Calculated properties

Task: estimate the DFT-r2SCAN result for YAm₄N₅ (space group No. 87).
Answer: ΔE_f -1.41 eV atom⁻¹